First-principles data

1. FrAuSe (space group Cmcm, #63): r²SCAN+D4 unit-cell volume (12 atoms) 450.6 Å³, volume per atom 37.55 Å³
2. Mo3VS2Te6 (space group Pmm2, #25): LDA volume of the conventional unit cell 273.1 Å³, number of atoms in the cell 12
3. rock-salt hafnium mononitride (space group Fm-3m, #225): GGA-PBEsol unit-cell volume 91.23 Å³, number of formula units Z 4
4. TaNb5C6 (space group P-6m2, #187): GGA-PBEsol volume of the conventional unit cell 136.0 Å³, number of formula units Z 1, volume per atom 11.34 Å³
5. HfFe6P4 (space group P-6m2, #187): r²SCAN unit cell volume (Z = 1) 129.8 Å³
6. CaMg2Ru (space group Cmcm, #63): r²SCAN volume of the conventional unit cell (Z = 4) 353.4 Å³
7. InAlAsBi (space group Pmm2, #25): RPBE volume of the conventional unit cell (Z = 1) 127.9 Å³, volume per atom 31.96 Å³
8. LuTiAl2O6 (space group P4/mmm): GGA-PBE cell volume 96.97 Å³, number of formula units Z 1
9. Gd2ScSi2 (space group P4/mbm, #127): r²SCAN volume of the unit cell 227.1 Å³, number of formula units Z 2
10. OsGeSi (space group Cmce): r²SCAN conventional cell volume 719.5 Å³, number of atoms in the cell 48
11. barium platinate (BaPtO3) (space group P63mc, #186): r²SCAN volume of the conventional unit cell (Z = 2) 156.5 Å³
12. LaOCl (space group P4/nmm): r²SCAN volume of the unit cell (Z = 2) 117.9 Å³
13. YAgOSe (space group R3m, #160): SevenNet-0 (machine-learned potential) volume of the unit cell (hexagonal axes, 12 atoms) 222.6 Å³, volume per atom 18.55 Å³
14. Mg8Sb3AsN2 (space group Amm2, #38): PET-OMAD-S (machine-learned potential) conventional cell volume 525.1 Å³, number of atoms in the cell 28
15. ScTiCoIr (space group F-43m, #216): r²SCAN cell volume (16 atoms) 243.0 Å³
16. CoPt2Cu (space group Pmmm, #47): EAM (force field) cell volume V (4 atoms) 51.36 Å³
17. Hf (space group R-3m): r²SCAN unit cell volume (hexagonal axes) 200.9 Å³, number of atoms in the cell 9
18. In2CO (space group P-4m2, #115): r²SCAN volume of the unit cell (4 atoms) 65.21 Å³
19. Ba2Ir3O8 (space group C2/m, #12): MACE-MPA-0 (machine-learned potential) conventional cell volume (26 atoms) 406.4 Å³
20. Cd4SnS5 (space group I4/mmm, #139): AM05 volume of the unit cell (Z = 2) 411.3 Å³
21. wurtzite gallium antimonide: MACE-MPA-0 (machine-learned potential) unit cell volume 118.9 Å³, number of formula units Z 2
22. Sr2ScRuO6 (space group Fm-3m): r²SCAN (remark: not the ground state) cell volume V (40 atoms) 509.6 Å³
23. magnesium pyrosulfate (MgS2O7) (space group P-1, #2): r²SCAN+rVV10 unit cell volume (20 atoms) 261.0 Å³, volume per atom 13.05 Å³
24. Y4AgIn3 (space group P4/mmm, #123): r²SCAN volume of the conventional unit cell 207.2 Å³, number of atoms in the cell 8